According to r2SCAN+rVV10, barium triselenide (BaSe3) (P-421m, No. 113) has a vibrational entropy (50 K) of 29.6 J/(mol K), a vibrational entropy (100 K) of 74.4 J/(mol K), a vibrational entropy (200 K) of 134.0 J/(mol K), a vibrational entropy (298 K) of 172.0 J/(mol K), a vibrational entropy (600 K) of 240.4 J/(mol K) and a vibrational entropy (1000 K) of 291.2 J/(mol K). According to r2SCAN, Hf7P4 (C2/m, No. 12) has an energy above hull of 9 meV/atom, a cohesive energy of 6.44 eV/atom, a states at Fermi level of 0.43 per eV per atom, an unenhanced Sommerfeld coefficient of 11.2 mJ/(mol K²), a density of 11.63 g/cm³ and a formation energy with spin-orbit coupling of -1.164 eV/atom. According to r2SCAN, TiRhZn6 (P-6m2, No. 187) has an energy above hull of 86 meV/atom, a cohesive energy of 2.60 eV/atom, a states at Fermi level of 0.38 per eV per atom, an unenhanced Sommerfeld coefficient of 7.20 mJ/(mol K²) and a density of 8.08 g/cm³. At the r2SCAN+U level, Mg14ZnFeO16 (P4/mmm, No. 123) shows an isochoric heat capacity (50 K) of 22 J/(mol K), an isochoric heat capacity (100 K) of 147 J/(mol K), an isochoric heat capacity (200 K) of 445 J/(mol K), an isochoric heat capacity (298 K) of 598 J/(mol K), an isochoric heat capacity (600 K) of 739 J/(mol K) and an isochoric heat capacity (1000 K) of 778 J/(mol K). At the r2SCAN level, ordered Na0.25Li0.75NH2 (I-4, No. 82) shows an isochoric heat capacity (50 K) of 7.6 J/(mol K), an isochoric heat capacity (100 K) of 21.2 J/(mol K), an isochoric heat capacity (200 K) of 44.8 J/(mol K), an isochoric heat capacity (298 K) of 57.2 J/(mol K), an isochoric heat capacity (600 K) of 72.8 J/(mol K) and an isochoric heat capacity (1000 K) of 81.2 J/(mol K). According to r2SCAN, YIrGe (P-62m, No. 189) has an energy above hull of 32 meV/atom, a cohesive energy of 6.03 eV/atom, a states at Fermi level of 0.27 per eV per atom, an unenhanced Sommerfeld coefficient of 1.92 mJ/(mol K²), a density of 10.66 g/cm³ and a formation energy with spin-orbit coupling of -0.973 eV/atom. At the r2SCAN level, ThCr4Al8 (I4/mmm, No. 139) shows an energy above hull of 6 meV/atom, a cohesive energy of 4.02 eV/atom, a states at Fermi level of 0.36 per eV per atom, an unenhanced Sommerfeld coefficient of 10.9 mJ/(mol K²), a density of 5.08 g/cm³ and a formation energy with spin-orbit coupling of -0.284 eV/atom. At the r2SCAN level, Ca2Rh4SnSb3 (P-4m2, No. 115) shows an energy above hull of 40 meV/atom, a cohesive energy of 4.42 eV/atom, a states at Fermi level of 0.49 per eV per atom, an unenhanced Sommerfeld coefficient of 11.5 mJ/(mol K²), a density of 7.69 g/cm³ and a formation energy with spin-orbit coupling of -0.735 eV/atom. At the r2SCAN level, Ca3RuO6 (P21/c, No. 14) shows an energy above hull of 8 meV/atom, a cohesive energy of 5.37 eV/atom, a states at Fermi level of 0.38 per eV per atom, an unenhanced Sommerfeld coefficient of 8.9 mJ/(mol K²) and a density of 4.17 g/cm³. According to r2SCAN, Mg3ZnIn3 (Cmmm, No. 65) has an energy above hull of 59 meV/atom, a cohesive energy of 2.05 eV/atom, a states at Fermi level of 0.38 per eV per atom, an unenhanced Sommerfeld coefficient of 6.23 mJ/(mol K²) and a density of 5.16 g/cm³. According to PBEsol+DMFT, BaCaNi (P21/m) (+1% uniaxial strain along [100]) has an electronic heat capacity coefficient γ of 3.948 mJ/(mol K²). According to r2SCAN, SrRu2Si2 (I4/mmm, No. 139) has an energy above hull of 23 meV/atom, a cohesive energy of 5.48 eV/atom, a states at Fermi level of 0.36 per eV per atom, an unenhanced Sommerfeld coefficient of 4.25 mJ/(mol K²) and a density of 6.26 g/cm³.